r²SCAN+U gives tetragonal CaFeSnF6 (P42nm) (remark: has imaginary modes) a minimum phonon frequency (negative if imaginary) of -69 cm⁻¹, a highest lattice vibrational frequency of 506 cm⁻¹ and a highest zone-center longitudinal optical phonon frequency of 504 cm⁻¹.